At the PET-OMAD-S (machine-learned potential) level, CaC$_{2}$ (space group I4/mmm) (under biaxial strain of +0.8% in the (100) plane) shows a minimum optical phonon frequency ω$_{min}$ at the Γ point (imaginary modes negative) of 221.1 cm-1. At the PBE level, MnC2O5 (space group C2) shows an E$_{f}$ of -1.31 eV atom⁻¹. At the r²SCAN+rVV10 level, Ca2Os2I (space group P63/mmc) shows a net transport spin polarization along the majority-spin direction of 0.0 %, a root mean square Fermi velocity of 4.66 10⁵ m/s, a ħω_p (minimum over directions) of 0.12 eV, a ρλ of 50.7 10⁻¹⁶ Ω m², a minimum ρλ over the transport axes of 33.9 10⁻¹⁶ Ω m² and a maximum directional plasma frequency ω$_{p}$,max of 2.70 eV. At the r²SCAN+rVV10 level, Ca$_{3}$PtN$_{4}$ (space group Immm) shows a net spin moment of 0.00 μ_B/atom. At the PET-MAD-S 1.6 (machine-learned potential) level, TaMo$_{2}$CN$_{2}$ (space group P-6m2) shows an E$_{f}$ of -0.68 eV atom⁻¹. According to PBEsol, ordered Ta$_{0.5}$Nb$_{0.5}$ (space group P4/nmm) has an intrinsic resistivity at 300 K of 17.0 micro-ohm cm. When Ta0.5Nb0.5 (alloy, Im-3m) is measured, the resistivity is 16.66 μΩ cm (300 K, drawn wire). According to r2SCAN, Zr$_{2}$GeH (space group I4/mcm) has a mass density of 6.85 g/cc, a formation energy ΔE$_{cp}$ relative to the most competing phases of -30 meV per atom, an energy of cohesion of 5.23 eV atom⁻¹ and a density of states at the Fermi level of 0.46 per eV per atom. According to r²SCAN+rVV10, P$_{8}$Cl (space group C2/m) has an E$_{f}$ of -0.11 eV atom⁻¹. According to SevenNet-l3i5 (machine-learned potential), Sn$_{5}$SiC$_{6}$ (space group P31m) has a volume of 15.1 Å³/atom. According to DD-r²SCANH with spin-orbit coupling, LuSI (space group Pmmn) has a calculated band gap E$_{g}$ of 4.06 eV. According to r2SCAN, Cs$_{3}$Ag$_{2}$AuSb$_{2}$ (space group C2/m) has a volume of 37.6 Å³/atom. At the PBE level, Rh$_{2}$Sn (space group Pnma) shows a mass density of 11.13 g/cc, a formation energy ΔE$_{cp}$ relative to the most competing phases of -13 meV per atom, an energy of cohesion of 5.22 eV atom⁻¹ and a density of states at the Fermi level of 1.08 per eV per atom. According to vdW-DF2, Pt7Sb (space group Fm-3m) has an E$_{f}$ of -0.02 eV atom⁻¹. At the r2SCAN level, V$_{4}$O$_{2}$NH (space group Pm) shows an E$_{f}$ of -1.35 eV atom⁻¹. According to PBE+D3, ordered In$_{0.5}$Ga$_{0.5}$Te (space group P-6m2) has a calculated band gap E$_{g}$ of 0.15 eV. At the HSE06+D3 level, Cd$_{2}$PI (space group Pmc2$_{1}$) shows a calculated band gap E$_{g}$ of 2.26 eV. At the PBE level, cubic perovskite NaTaO$_{3}$ shows a mass density of 6.65 g/cc, a formation energy ΔE$_{cp}$ relative to the most competing phases of 14 meV per atom and an energy of cohesion of 6.35 eV atom⁻¹. Experiment gives NaTaO3 (Pnma) a density of 7.127 g/cm³ (single crystal). At the a learned potential, quasi-harmonic to first order, on a structure that the potential relaxed and DFT didn't level, Zr$_{5}$Pb$_{3}$P (space group P6$_{3}$/mcm) shows an average linear thermal expansion coefficient at 300 K (machine-learning potential) of 9.1 10⁻⁶/K, an average linear CTE (300–1000 K, MLIP) of 9.4 10⁻⁶/K, a Grüneisen γ (300 K, ML potential) of 1.65, a (∂P/∂T)_V at 300 K from a machine-learned interatomic potential of 3.02 MPa/K, an a-axis CTE at 300 K (MLIP) of 7.4 10⁻⁶/K and a linear thermal expansivity parallel to b at T = 300 K (machine-learned force field) of 7.4 10⁻⁶/K. According to PBEsol, fully quasi-harmonic, Sr$_{2}$TiTaO$_{6}$ (space group I4/m) has a fully quasi-harmonic average linear thermal expansivity at 300 K using the PBEsol functional of 10.7 10⁻⁶/K. At the HSE06@PBE level, ZnO (space group F-43m) (uniaxial ε_[110] = +2.4%, ε$_{⊥}$ = 0) shows a calculated band gap E$_{g}$ of 2.38 eV. Experiment gives unstrained ZnO (zinc blende, F-43m) a band gap of 3.27 eV. According to r2SCAN, Au2P7 (space group C2/m) has a mass density of 5.61 g/cc, a formation energy ΔE$_{cp}$ relative to the most competing phases of 5 meV per atom and an energy of cohesion of 3.49 eV atom⁻¹. According to r2SCAN, NaCa$_{2}$Ru$_{2}$Si$_{2}$ (space group I4/mmm) has a mass density of 3.69 g/cc, a formation energy ΔE$_{cp}$ relative to the most competing phases of 27 meV per atom, an energy of cohesion of 4.47 eV atom⁻¹ and a density of states at the Fermi level of 0.51 per eV per atom. According to r²SCAN+rVV10, SnBrCl (space group Pnma) has a mass density of 4.56 g/cc, a formation energy ΔE$_{cp}$ relative to the most competing phases of -13 meV per atom and an energy of cohesion of 3.12 eV atom⁻¹. At the at 0 K, r²SCAN level, RbSeO$_{2}$F (space group Ama2) shows a max. clamped EO coefficient r$_{ij}$ of 10.59 pm/V, a clamped (n³r)_max of 39.5 pm/V and a highest ratio of constant-strain n³r to relative permittivity along the field of 7.45 pm/V.